Computed values

At the r²SCAN+rVV10 with HSE06 band edges level, a zinc-site vacancy in Y2ZnSe4 spinel (Δμ at the growth limit of lowest defect ΔH_f) shows a defect formation energy E^f for a mid-gap Fermi level of 1.63 eV.